Crystal, Space group, System, Theory, Remark, Result
HfTiNi₄Al₂, "P-6m2, No. 187", -, r²SCAN, -, colour CIELAB (L*) 77; colour CIELAB (a*) -4; colour CIELAB (b*) 0.00; colour CIELAB (C*) 4
LiAgPd₂F₆, "R3, No. 146", -, r²SCAN, -, Curie temperature 379 K; mean field temperature 599 K; Curie Weiss temperature -632 K; magnon bandwidth 155 meV
CsKSnO3, C2/c, -, r²SCAN, -, electron effective mass 0.45 m_e
CsTl₆Bi₂, "P4/mmm, No. 123", -, r2SCAN+rVV10, -, interband ε2 (0.5 eV) 47; interband ε2 (0.75 eV) 31; interband ε2 (1 eV) 29; interband ε2 (1.25 eV) 29; interband ε2 (1.5 eV) 28; interband ε2 (2 eV) 24
Hf₃Nb₂In₃, "Immm, No. 71", -, r²SCAN, -, reflectance (450 nm) 52 %; reflectance (550 nm) 58 %; reflectance (633 nm) 57 %; reflectance (650 nm) 57 %
Sc2S3, Fddd, self-trapped hole, r²SCAN, no self-trapped carrier was found, trapping energy 0.00 eV
CaZn₂In, "Fm-3m, No. 225", -, r²SCAN, -, interband ε2 (0.5 eV) 18; interband ε2 (0.75 eV) 43; interband ε2 (1 eV) 32; interband ε2 (1.25 eV) 30; interband ε2 (1.5 eV) 43; interband ε2 (2 eV) 17
delafossite copper scandium oxide, "R-3m, No. 166", "substitutional cobalt on the scandium site, at the allowed chemical potentials that minimize its formation energy", r2SCAN with HSE06 band edges, -, formation energy with Fermi level at valence band top (charge +1) 1.33 eV; formation energy with Fermi level at valence band top (charge 0) 0.79 eV; formation energy with Fermi level at valence band top (charge -1) 1.97 eV; formation energy with Fermi level at valence band top (charge -2) 5.25 eV
RhPdCu6, P4/mmm, -, GGA-PBEsol, -, elastic constant C44 85.07 GPa; Poisson's ratio (Hill average) 0.373
Sc₂InAlN₄, "P2/m, No. 10", -, GGA-PBEsol, -, static dielectric constant 49
C₂₂H₂₀CuN₄O₆, "P-1, No. 2", -, r2SCAN+rVV10, -, elastic constant (C24) -1.6 GPa; elastic constant (C25) -0.5 GPa; elastic constant (C26) -26.1 GPa; elastic constant (C34) -0.1 GPa; elastic constant (C35) 8.2 GPa; elastic constant (C36) 2.3 GPa
Sr₆Ni₅O₁₅, "R32, No. 155", -, r2SCAN+U, -, shear modulus 56.4 GPa; Young's modulus 146 GPa; Poisson ratio 0.29; density 5.46 g/cm³; hydrostatic bulk modulus 115 GPa; universal anisotropy index 0.66
Mo₂CuAl₅, "P4/mmm, No. 123", -, r²SCAN, -, field gradient Vzz (Cu) 3.99 ×10²¹ V/m²; field gradient's asymmetry (Cu) 0.00; quadrupole coupling size (Cu) 21.2 MHz; highest NQR line (Cu) 10.6 MHz
RbHSO4, P21/c, -, r²SCAN, without LO-TO splitting, highest zone-center phonon 2989 cm-1
RbH₂Cl₃, "C2/c, No. 15", -, r²SCAN, -, nearest neighbours (H–Cl) 1.37 Å; nearest neighbours (Rb–Cl) 3.28 Å
half-Heusler LiInGe, -, electrons in the conduction band, r2SCAN+SOC, "The undoped crystal's own electrons and holes change the coefficient by 10 μV/K or more up to 10¹⁹ per cm³ at 600 K and up to 10²⁰ at 900 K, and the second set's often at heavier doping and lower temperature too. Those values hang on the gap, and on giving electrons and holes the same relaxation time. r2SCAN can close a real gap", Seebeck coefficient at 300 K (doping 1e+18 per cm³) -109 μV/K; Seebeck coefficient at 300 K (doping 1e+19 per cm³) -175 μV/K; Seebeck coefficient at 300 K (doping 1e+20 per cm³) -121 μV/K